Calculated properties

With r2SCAN, we obtain for AcTiAsO2 in Cmcm (at 600 K) (remark: metallic, and in good metals electrons carry most of the heat; the lattice part leaves out scattering by electrons, so may be too high) a κ_L of 1.8 W/(m K), a k_L (no isotope scattering) of 1.8 W/(m K), a κ_L at 100 nm grain size of 1.5 W/(m K), a phonon thermal diffusivity D_ph of 0.75 mm²/s, a C_V of 2.35 MJ/(m³ K) and a heat-capacity-weighted anharmonic phonon linewidth as a percentage of frequency of 7.4.
With r²SCAN+rVV10 with HSE06 band edges, we obtain for the point defect Ni_In in CdInAsS in R3m (Δμ at the growth limit of lowest defect ΔH_f) an E_f(q = +1, E_F = E_VBM) of 1.91 eV, an E_f(q = 0, E_F = E_VBM) of 1.78 eV, an E_f(q = -1, E_F = E_VBM) of 2.22 eV and an E_f(q = -2, E_F = E_VBM) of 3.62 eV.
With HSE06, we obtain for Ga4Sn2TeS in I-4 a maximum phonon frequency at Γ (simulation cell) of 248.4 cm^-1 and an enthalpy of mixing ΔH_mix from the I-42d end members Ga2SnTe and Ga2SnS of 12.71 meV per atom.
Calculations on Rb3WF8 in Cmc2_1 with HSE06 yield a theoretical minimum vertical gap between the valence and conduction bands of 2.07 eV.
With r²SCANh, we obtain for Li2ThTe3 in C2/m (remark: without LO-TO splitting) a highest Γ-point phonon frequency of 223 cm^-1.
With r²SCAN+rVV10, we obtain for delafossite CuInO2 in R-3m (+3.38% shear strain between [0001] and [11-20]) (remark: doubtful) a hole eff. mass (directional harmonic avg.) of 3.074 m_0.
With r²SCAN+rVV10 with HSE06 band edges, we obtain for a MoTe2(0001) (P6_3/mmc)/RbHoSe2(0001) (R-3m) heterostructure (remark: 4f levels left out) a valence band offset E_v(MoTe2) − E_v(RbHoSe2) of -0.961 eV and a conduction band offset E_c(MoTe2) − E_c(RbHoSe2) of -2.32 eV.
Calculations on SrCaAg2As2 in P-3m1 with r2SCAN yield a hydrostatic pressure coefficient of the energy gap of 58.6 meV/GPa, a theoretical V(dE_g/dV) of -3.14 eV, a theoretical change in the smallest direct energy gap per unit volumetric strain of -3.14 eV and a bulk modulus under hydrostatic loading of 53.6 GPa.